Simulation summary

D022 VAl3 (I4/mmm) by HSEsol → density of states N(E) averaged over approximately E_F ± 0.2 eV 0.090 states/eV per atom
MnInAlS4 (Imma) by r2SCAN + spin-orbit coupling → magnetic anisotropy constant K 0.039 MJ/m³, magnetocrystalline anisotropy (MCA) 0.034 meV per magnetic atom